We ran r2SCAN+rVV10 on the (0001) surface of Bi4InSe7 [P-3m1] and found that its surface energy is 0.15 J m-2.